DFT results

At the DFT-r2SCAN level, Cu$_2$MnGaSe$_4$ [#82] shows a root-mean-square displacement of selenium along the c axis at 298 K of 0.106 angstrom and an rms thermal displacement of Se atoms normal to the c axis at 298 K of 0.106 angstrom.
At the r²SCAN+rVV10 level, K$_2$CoSe$_2$ [#72] shows an rms displacement u$_{rms}$ of Se along [100] at T = 298 K of 0.143 angstrom, an rms displacement u$_{rms}$ of Se along [010] at T = 298 K of 0.136 angstrom and a root-mean-square displacement of selenium along the c axis at 298 K of 0.121 angstrom.
At the DFT-r2SCAN level, Ca$_3$GaN$_3$ [#176] shows a root-mean-square displacement of calcium along the c axis at 298 K of 0.079 angstrom, an rms thermal displacement of Ca atoms normal to the c axis at 298 K of 0.079 angstrom, a root-mean-square displacement of gallium along the c axis at 298 K of 0.079 angstrom, an rms thermal displacement of Ga atoms normal to the c axis at 298 K of 0.067 angstrom, a root-mean-square displacement of nitrogen along the c axis at 298 K of 0.086 angstrom and an rms thermal displacement of N atoms normal to the c axis at 298 K of 0.078 angstrom.
At the r²SCAN+U level, GaMoO$_3$ [#15] shows an rms displacement u$_{rms}$ of O along [100] at T = 298 K of 0.092 angstrom, an rms displacement u$_{rms}$ of O along [010] at T = 298 K of 0.092 angstrom and a root-mean-square displacement of oxygen along the c axis at 298 K of 0.084 angstrom.
According to DFT-r2SCAN, Sr$_2$YRuO$_6$ [#14] has an rms displacement u$_{rms}$ of Sr along [100] at T = 298 K of 0.087 angstrom, an rms displacement u$_{rms}$ of Sr along [010] at T = 298 K of 0.089 angstrom, a root-mean-square displacement of strontium along the c axis at 298 K of 0.088 angstrom, an rms displacement u$_{rms}$ of Y along [100] at T = 298 K of 0.062 angstrom, an rms displacement u$_{rms}$ of Y along [010] at T = 298 K of 0.062 angstrom and a root-mean-square displacement of yttrium along the c axis at 298 K of 0.064 angstrom.
According to r²SCAN+U, Li$_2$CrF$_6$ [#14] has an rms displacement u$_{rms}$ of Li along [100] at T = 298 K of 0.134 angstrom, an rms displacement u$_{rms}$ of Li along [010] at T = 298 K of 0.133 angstrom, a root-mean-square displacement of lithium along the c axis at 298 K of 0.116 angstrom, an rms displacement u$_{rms}$ of Cr along [100] at T = 298 K of 0.080 angstrom, an rms displacement u$_{rms}$ of Cr along [010] at T = 298 K of 0.080 angstrom and a root-mean-square displacement of chromium along the c axis at 298 K of 0.077 angstrom.
At the DFT-r2SCAN level, LiBr·H$_2$O [#63] shows an rms displacement u$_{rms}$ of Li along [100] at T = 298 K of 0.226 angstrom, an rms displacement u$_{rms}$ of Li along [010] at T = 298 K of 0.172 angstrom, a root-mean-square displacement of lithium along the c axis at 298 K of 0.171 angstrom, an rms displacement u$_{rms}$ of O along [100] at T = 298 K of 0.138 angstrom, an rms displacement u$_{rms}$ of O along [010] at T = 298 K of 0.141 angstrom and a root-mean-square displacement of oxygen along the c axis at 298 K of 0.134 angstrom.
At the r²SCAN+U level, AgFeO$_2$ [#15] shows an rms displacement u$_{rms}$ of Ag along [100] at T = 298 K of 0.082 angstrom, an rms displacement u$_{rms}$ of Ag along [010] at T = 298 K of 0.157 angstrom, a root-mean-square displacement of silver along the c axis at 298 K of 0.089 angstrom, an rms displacement u$_{rms}$ of Fe along [100] at T = 298 K of 0.085 angstrom, an rms displacement u$_{rms}$ of Fe along [010] at T = 298 K of 0.068 angstrom and a root-mean-square displacement of iron along the c axis at 298 K of 0.071 angstrom.
At the DFT-r2SCAN level, Ge2P2S6 [P21/c] shows an rms displacement u$_{rms}$ of S along [100] at T = 298 K of 0.124 angstrom, an rms displacement u$_{rms}$ of S along [010] at T = 298 K of 0.144 angstrom and a root-mean-square displacement of sulfur along the c axis at 298 K of 0.134 angstrom.
According to r²SCAN+U, BaNi(SeO$_3$)$_2$ [#15] has an rms displacement u$_{rms}$ of Ba along [100] at T = 298 K of 0.114 angstrom, an rms displacement u$_{rms}$ of Ba along [010] at T = 298 K of 0.119 angstrom, a root-mean-square displacement of barium along the c axis at 298 K of 0.096 angstrom, an rms displacement u$_{rms}$ of Ni along [100] at T = 298 K of 0.170 angstrom, an rms displacement u$_{rms}$ of Ni along [010] at T = 298 K of 0.087 angstrom and a root-mean-square displacement of nickel along the c axis at 298 K of 0.106 angstrom.
According to DFT-r2SCAN, PbTi$_2$O$_6$ [#12] has an rms displacement u$_{rms}$ of Pb along [100] at T = 298 K of 0.085 angstrom, an rms displacement u$_{rms}$ of Pb along [010] at T = 298 K of 0.070 angstrom, a root-mean-square displacement of lead along the c axis at 298 K of 0.060 angstrom, an rms displacement u$_{rms}$ of Ti along [100] at T = 298 K of 0.065 angstrom, an rms displacement u$_{rms}$ of Ti along [010] at T = 298 K of 0.060 angstrom and a root-mean-square displacement of titanium along the c axis at 298 K of 0.071 angstrom.
At the DFT-r2SCAN level, Na$_2$LiAlF$_6$ [#14] shows an rms displacement u$_{rms}$ of Al along [100] at T = 298 K of 0.080 angstrom, an rms displacement u$_{rms}$ of Al along [010] at T = 298 K of 0.079 angstrom, a root-mean-square displacement of aluminum along the c axis at 298 K of 0.079 angstrom, an rms displacement u$_{rms}$ of F along [100] at T = 298 K of 0.107 angstrom, an rms displacement u$_{rms}$ of F along [010] at T = 298 K of 0.107 angstrom and a root-mean-square displacement of fluorine along the c axis at 298 K of 0.107 angstrom.
At the DFT-r2SCAN level, TiNiSi-type MnCoGe shows an rms displacement u$_{rms}$ of Ge along [100] at T = 298 K of 0.078 angstrom, an rms displacement u$_{rms}$ of Ge along [010] at T = 298 K of 0.067 angstrom and a root-mean-square displacement of germanium along the c axis at 298 K of 0.076 angstrom.
According to DFT-r2SCAN, SrMg$_3$(P$_2$O$_7$)$_2$ [#14] has an rms displacement u$_{rms}$ of Sr along [100] at T = 298 K of 0.078 angstrom, an rms displacement u$_{rms}$ of Sr along [010] at T = 298 K of 0.097 angstrom, a root-mean-square displacement of strontium along the c axis at 298 K of 0.083 angstrom, an rms displacement u$_{rms}$ of Mg along [100] at T = 298 K of 0.076 angstrom, an rms displacement u$_{rms}$ of Mg along [010] at T = 298 K of 0.077 angstrom and a root-mean-square displacement of magnesium along the c axis at 298 K of 0.076 angstrom.
According to r²SCAN+rVV10, GaC$_4$N$_2$H$_4$Cl$_3$ [#15] has an rms displacement u$_{rms}$ of Cl along [100] at T = 298 K of 0.193 angstrom, an rms displacement u$_{rms}$ of Cl along [010] at T = 298 K of 0.177 angstrom and a root-mean-square displacement of chlorine along the c axis at 298 K of 0.176 angstrom.
According to r²SCAN+rVV10, Sr$_2$MgBiSb [#36] has an rms displacement u$_{rms}$ of Sr along [100] at T = 298 K of 0.111 angstrom, an rms displacement u$_{rms}$ of Sr along [010] at T = 298 K of 0.126 angstrom, a root-mean-square displacement of strontium along the c axis at 298 K of 0.137 angstrom, an rms displacement u$_{rms}$ of Mg along [100] at T = 298 K of 0.105 angstrom, an rms displacement u$_{rms}$ of Mg along [010] at T = 298 K of 0.119 angstrom and a root-mean-square displacement of magnesium along the c axis at 298 K of 0.133 angstrom.